Within r2SCAN, Y₂TiZnAs₂O₂ (space group P4̄m2) is found to have a field gradient Vzz (Zn) of 3.43 ×10²¹ V/m², a field gradient's asymmetry (Zn) of 0.01, a quadrupole coupling size (Zn) of 10.1 MHz, a highest NQR line (Zn) of 3.04 MHz, a field gradient Vzz (As) of 12.5 ×10²¹ V/m² and a field gradient's asymmetry (As) of 0.70.

Within HSE06, W₂AuPd₃ (space group Pmm2) is found to have a calculated band gap of 0.00 eV.

zinc monoxide (space group P3m1) was studied in SevenNet-0 (machine-learned potential), where its lowest optical phonon at the zone centre (negative if imaginary) equals 55.52 cm⁻¹.

AcPdSb (space group P6₃/mmc) was studied in r2SCAN+rVV10, where its states at the Fermi level per eV per atom of its element (Ac 6d) equals 0.24, its states at the Fermi level per eV per atom of its element (Ac 5f) equals 0.016, its states at the Fermi level per eV per atom of its element (Pd 4d) equals 0.028, its states at the Fermi level per eV per atom of its element (Sb 5s) equals 0.002 and its states at the Fermi level per eV per atom of its element (Sb 5p) equals 0.049.

Rb₂Na₂PuSe₄ (space group C2/m) was studied in r2SCAN+rVV10, where its distance to the next valence band of its spin equals 0.04 eV.

The (310) surface of Pb2Ni3O9 (space group I23) was studied in r2SCAN, where its surface energy equals 0.81 J/m2.

Y₅Zr₄Co₄ (space group I4/m) was studied in r2SCAN+SOC, where its orbital moments (spins along c, Co) equals 0.058 μB and its orbital moments (spins along a, Co) equals 0.055 μB.

Within r2SCAN shifted to the HSE06 gap, LiCu₂F₄ (space group P2₁/m) is found to have an onset of direct absorption at 10 per μm of 0.68 eV.